When the strontium silver zinc germanide SrAgZnGe2 in I-4m2 is calculated with DFT-r2SCAN, the energy above hull is 0.0 meV/atom, the cohesive energy is 3.18 eV/atom, the states at Fermi level is 0.21 per eV per atom, the unenhanced Sommerfeld coefficient is 2.55 mJ/(mol K²) and the density is 6.47 g/cm³.
When the La-Cu-Ag compound La3CuAg2 in P4/mmm is calculated with DFT-r2SCAN, the energy above hull is 24 meV/atom, the cohesive energy is 3.78 eV/atom, the states at Fermi level is 0.77 per eV per atom, the unenhanced Sommerfeld coefficient is 10.86 mJ/(mol K²) and the density is 7.25 g/cm³.
We ran DFT-r2SCAN on the Y-Rh-Au-Ga compound Y2RhAuGa4 in Amm2 and found that its energy above hull is 44 meV/atom, its cohesive energy is 4.36 eV/atom, its states at Fermi level is 0.37 per eV per atom, its unenhanced Sommerfeld coefficient is 6.96 mJ/(mol K²), its density is 8.48 g/cm³ and its formation energy with spin-orbit coupling is -0.815 eV/atom.
We ran DFT-r2SCAN on the Zr-Co-Pt compound Zr2Co2Pt in P4/mbm and found that its energy above hull is 105 meV/atom, its cohesive energy is 5.83 eV/atom, its states at Fermi level is 0.64 per eV per atom, its unenhanced Sommerfeld coefficient is 7.60 mJ/(mol K²), its density is 10.38 g/cm³ and its formation energy with spin-orbit coupling is -0.523 eV/atom.